{"compound": "Mg3Al", "space_group": "P63/mmc, hexagonal", "method": "DFT (PBEsol)", "unit-cell volume (Z = 2) [Å³]": 164.4}
{"compound": "W7B2", "space_group": "Cmmm", "method": "DFT (r2SCAN)", "volume of the conventional unit cell (Z = 2) [Å³]": 243.2}
{"compound": "KInS2", "space_group": "R-3m, rhombohedral", "method": "DFT (r2SCAN)", "cell volume V (hexagonal axes) [Å³]": 287.8, "number of formula units Z": 3}
{"compound": "W7Cr", "space_group": "Im-3m, cubic", "method": "OFR2", "unit cell volume [Å³]": 243.7, "number of atoms in the cell": 16}
{"compound": "Au2Bi2O2SSe", "space_group": "P4mm, tetragonal", "method": "DFT (LDA)", "cell volume (8 atoms) [Å³]": 142.4, "volume per atom [Å³]": 17.80}
{"compound": "MgGa2SiO6", "space_group": "P-6m2, hexagonal", "method": "rev-vdW-DF2", "unit cell volume (10 atoms) [Å³]": 102.0}
{"compound": "RbSiF5", "space_group": "Ima2, orthorhombic", "method": "PBE0", "unit cell volume (28 atoms) [Å³]": 420.0, "volume per atom [Å³]": 15.00}
{"compound": "monoclinic Nb6C5", "method": "DFT (LDA)", "cell volume V [Å³]": 259.2, "number of formula units Z": 2}
{"compound": "BaCaMgWN4", "space_group": "Pca21, orthorhombic", "method": "DFT (r2SCAN)", "unit cell volume [Å³]": 1023, "number of formula units Z": 8}
{"compound": "CaYAlO4", "space_group": "I4mm, tetragonal", "method": "DFT (PBE)", "cell volume (14 atoms) [Å³]": 160.3}
{"compound": "Sr5Si2As6", "space_group": "Pbam, orthorhombic", "method": "r2SCAN+rVV10", "volume of the conventional unit cell (Z = 2) [Å³]": 695.5, "volume per atom [Å³]": 26.75}
{"compound": "GeSiCSn", "space_group": "Pmm2, orthorhombic", "method": "DFT (PBEsol)", "cell volume (Z = 1) [Å³]": 71.24}
{"compound": "Ba2SnBi2", "space_group": "Immm, orthorhombic", "method": "DFT (PBEsol)", "unit cell volume [Å³]": 366.8, "number of atoms in the cell": 10}
{"compound": "BaSrZr2O6", "space_group": "I4/mmm", "method": "PET-OMat-S (machine-learned potential)", "unit cell volume [Å³]": 297.4, "number of formula units Z": 2, "volume per atom [Å³]": 14.87}
{"compound": "Li2AuSb", "space_group": "F-43m, cubic", "method": "DFT (r2SCAN)", "volume of the unit cell [Å³]": 280.3, "number of atoms in the cell": 16}
{"compound": "Zr2MoC2", "space_group": "P-6m2", "method": "DFT (PBEsol)", "cell volume V (Z = 2) [Å³]": 140.7, "volume per atom [Å³]": 14.07}